Within r²SCAN+rVV10, ErCl$_3$ (erbium chloride) (space group P4$_2$/mnm) (remark: 4f levels left out) is found to have a calculated least direct gap of 5.01 eV.

Within r²SCAN+rVV10, C$_{18}$H$_{18}$S$_4$ (space group P2$_1$/c) is found to have a calculated least direct gap of 2.10 eV.

Na2RuH6 (space group Cmcm) was studied in HSE06, where its calculated least direct gap equals 1.74 eV and its calculated band gap with spin-orbit coupling equals 1.68 eV.

VTe4 (space group P4/mcc) was studied in HSE06, where its calculated least direct gap equals 0.64 eV.

K$_3$Mg$_2$NiF$_9$ (potassium magnesium nickel fluoride) (space group P$\bar{3}$m1) was studied in HSE06, where its calculated least direct gap equals 6.61 eV.

Within HSE06, C$_6$H$_{12}$CaO$_{12}$S$_2$ (space group P$\bar{1}$) is found to have a calculated least direct gap of 5.15 eV and a calculated band gap with spin-orbit coupling of 5.11 eV.

Within HSE06, AcAgO$_2$ (actinium silver oxide) (space group P6$_3$/mmc) is found to have a calculated least direct gap of 4.10 eV, a calculated band gap with spin-orbit coupling of 3.77 eV and a calculated least direct gap with spin-orbit coupling of 3.95 eV.

Within HSE06, Co$_2$Fe$_3$O$_{24}$P$_6$W (space group R3) is found to have a calculated least direct gap of 2.02 eV.